Simulation summary

Q: What does r2SCAN with HSE06 band edges give for Pd on InAlAs2(110) (remark: this method failed a lab check: a barrier's change between two contacts on one III–V crystal; this method failed a lab check: a barrier's change between two nitrides or other such compounds on Si or Ge)?
A: The barrier height Φ_Bn is 0.64 eV and the barrier height Φ_Bp is 0.72 eV.

Task: estimate the HLE17 result for CrAlS3 in Cmc21 (on the lattice of CrAlSe3).
Answer: maximum local spin moment 3.501 μ_B

Q: What does r2SCAN+rVV10 with HSE06 band edges give for a vacancy on the tellurium sublattice (V_Te) in AgZnInTe3 (silver zinc indium telluride) in No. 8 (site 2a at 0.49 0 0.25) (remark: further charges may be stable)?
A: The (2+/0) transition level above the valence band is 0.03 eV and the (2+/0) transition level below the conduction band is 0.99 eV.

Q: What does r2SCAN+rVV10 give for Rb2BaCdP2 (rubidium barium cadmium phosphide) in No. 26?
A: The energy separation between the two highest valence bands is 0.16 eV.

Task: estimate the r²SCAN result for Ca2IrPtGe4 in Amm2.
Answer: real relative permittivity (n² − k²) at 633 nm 2.3 and imaginary part of the dielectric function at 633 nm 13

Q: What does r²SCAN give for intermetallic BaZn3 in No. 59?
A: The a-axis resistivity at room temperature is 28 μΩ·cm, the resistivity ρ_b at room temperature is 35 μΩ·cm and the c-axis resistivity at room temperature is 210 μΩ·cm.

Task: estimate the r²SCAN result for Ca2GaAlO5 in Ima2.
Answer: band gap pressure coefficient 20.4 meV/GPa, calculated band gap volume deformation potential -3.03 eV, calculated rate of change of the minimum vertical gap with the natural logarithm of volume -3.03 eV and hydrostatic bulk modulus 149 GPa

Task: estimate the r2SCAN+rVV10 result for CaBi3O4Br3 in No. 107.
Answer: E_hull 25 meV/atom, cohesion energy 4.00 eV atom⁻¹, density 7.35 g/cm3 and formation enthalpy with spin-orbit coupling -1.542 eV atom⁻¹

Task: estimate the r2SCAN+rVV10 result for Ca5Se4S (105) in No. 71 (outermost layer Ca5Se4S, subsurface Ca5Se4S, from the bulk band edges).
Answer: VBM depth below vacuum 4.94 eV

Task: estimate the r2SCAN + SOC result for electrons as charge carriers in cesium magnesium iodide in No. 194.
Answer: Seebeck coefficient (1e+18 cm⁻³ doping, 600 K) -557 μV K⁻¹, Seebeck coefficient (1e+19 cm⁻³ doping, 600 K) -360 μV K⁻¹, Seebeck coefficient (1e+20 cm⁻³ doping, 600 K) -178 μV K⁻¹ and Seebeck coefficient (1e+21 cm⁻³ doping, 600 K) -56 μV K⁻¹

Q: What does r2SCAN+rVV10 with HSE06 band edges give for tetragonal SnO2 (100) on top of orthorhombic LaScO3 (001), lattice match 2?
A: The valence-band edge of SnO2 above that of LaScO3 is 0.0233 eV and the conduction-band edge of SnO2 above that of LaScO3 is -2.96 eV.

Task: estimate the r2SCAN+rVV10 result for P4O3S6 in No. 11.
Answer: hole effective mass along the b axis 1.9 m_e, hole effective mass at 6° from the normal to the bc plane 3.7 m_e and hole effective mass at 6 degrees from the crystallographic c direction 5.0 m_e